DFT results

formula	space group	theory	result
zinc-blende GaP	F-43m, cubic	PET-MAD-S 1.6 (machine-learned potential)	cell volume V 161.7 Å³; number of atoms in the cell 8
Ag2KPSe4	I-42m, tetragonal	PET-OMat-S+D3(BJ) (machine-learned potential)	cell volume V (16 atoms) 401.0 Å³
CaSr2S3	P-3m1, trigonal	r2SCAN	cell volume V (Z = 1) 156.7 Å³
La2CoMnO6	R-3	r²SCAN+U	cell volume V (hexagonal axes, 30 atoms) 354.0 Å³
Pd3Mg	Fmmm	r2SCAN	cell volume V 244.3 Å³; number of atoms in the cell 16
SrZr3CS5	P2/m	r2SCAN	cell volume V (Z = 8) 1666 Å³
Sn4S2SeTe	Pm	rev-vdW-DF2	cell volume V 220.8 Å³; number of atoms in the cell 8
Ga4Al4P5As3	Cm, monoclinic	PET-OMat-S (machine-learned potential)	cell volume V 699.7 Å³; number of formula units Z 2; volume per atom 21.87 Å³
AlCu2S3	Cm, monoclinic	PBEsol	cell volume V (12 atoms) 212.7 Å³; volume per atom 17.72 Å³
AlZn2AgSr	Imm2, orthorhombic	MACE-MPA-0 (machine-learned potential)	cell volume V (10 atoms) 217.7 Å³
Sc4Se4S	I4/m, tetragonal	r2SCAN	cell volume V (Z = 2) 387.9 Å³
GeTe3I2	P-3m1	r²SCAN+rVV10	cell volume V (Z = 1) 210.7 Å³; volume per atom 35.11 Å³
Zn3CuMg2	R-3m, rhombohedral	r2SCAN	cell volume V (hexagonal axes, 18 atoms) 276.7 Å³
LuAgSSe	R-3m	r²SCAN+D4	cell volume V (hexagonal axes) 533.2 Å³; number of formula units Z 6; volume per atom 22.22 Å³
orthorhombic CoSe2	Pnnm	PBE	cell volume V 103.6 Å³; number of formula units Z 2; volume per atom 17.27 Å³
BiBO3	R3m, rhombohedral	r2SCAN	cell volume V (hexagonal axes, Z = 3) 185.2 Å³; volume per atom 12.35 Å³
AlAuHf	P-6m2, hexagonal	r2SCAN	cell volume V (3 atoms) 53.73 Å³; volume per atom 17.91 Å³
B2O3	C2, monoclinic	r2SCAN	cell volume V (60 atoms) 581.4 Å³; volume per atom 9.690 Å³
Ga2AlN3	P63mc	PBEsol	cell volume V 133.0 Å³; number of atoms in the cell 12
CaTiN2O8	C2/m	PBEsol	cell volume V (24 atoms) 257.9 Å³
MoZrTe8	P422, tetragonal	PET-OMat-S (machine-learned potential)	cell volume V (10 atoms) 305.3 Å³; volume per atom 30.53 Å³
Mn7Si2B6	I-4m2, tetragonal	r2SCAN	cell volume V (Z = 4) 534.0 Å³
Sn4S3Se5	Pm, monoclinic	PBE+D3(BJ)	cell volume V 292.5 Å³; number of formula units Z 1
Zn14Ni9Lu6	Fm-3m, cubic	r2SCAN	cell volume V 1723 Å³; number of atoms in the cell 116